Computed values

Ta2Zr2MoP5 (P-6m2, #187)
functional: AM05
cell volume V (Z = 1): 161.3 Å³
volume per atom: 16.13 Å³

C12H8Br2S (Pc, #7)
functional: r2SCAN+rVV10
unit cell volume: 553.8 Å³
number of formula units Z: 2

Ag3MgF6 (P2_1/c, #14)
functional: DFT-r2SCAN
unit cell volume: 266.6 Å³
number of formula units Z: 2
volume per atom: 13.33 Å³

cubic barium zirconate (Pm-3m, #221)
functional: DFT-r2SCAN
conventional cell volume: 74.36 Å³
number of formula units Z: 1
volume per atom: 14.87 Å³

RbBa2Cr2Cl11 (I4/mmm)
functional: r2SCAN+U+rVV10
conventional cell volume: 882.6 Å³
number of formula units Z: 2

NiCu4 (I4/m)
functional: DFT-r2SCAN
conventional cell volume (10 atoms): 111.8 Å³

dihafnium sulfide (P6_3/mmc, #194)
functional: SevenNet-0 (machine-learned potential)
unit cell volume: 117.0 Å³
number of formula units Z: 2
volume per atom: 19.51 Å³

V6AlGe (Pm-3, #200)
functional: DFT-r2SCAN
cell volume: 107.8 Å³
number of formula units Z: 1
volume per atom: 13.47 Å³

ScGe2Cl6F (P-6m2, #187)
functional: r2SCAN+rVV10
cell volume: 252.5 Å³
number of atoms in the cell: 10
volume per atom: 25.25 Å³

Cr3AlB4 (Pmmm, #47)
functional: DFT-r2SCAN
volume of the conventional unit cell: 69.84 Å³
number of atoms in the cell: 8

GdNi7O12 (Im-3, #204)
functional: r2SCAN+U
volume of the conventional unit cell: 374.0 Å³
number of formula units Z: 2

thallium (P6_3/mmc, #194)
functional: vdW-DF3-opt2
unit cell volume: 59.62 Å³
number of atoms in the cell: 2
volume per atom: 29.81 Å³

ε-cobalt monosilicide
functional: WC
cell volume V (Z = 4): 85.44 Å³
volume per atom: 10.68 Å³

LaYScZn (P4mm, #99)
functional: DFT-r2SCAN
volume of the unit cell (Z = 1): 106.5 Å³

Ta2W3Mo (Cmm2)
functional: EAM (force field)
unit cell volume: 197.5 Å³
number of formula units Z: 2
volume per atom: 16.45 Å³

Sr5Nb4O15 (P-3c1, #165)
functional: BLYP
volume of the conventional unit cell (48 atoms): 676.8 Å³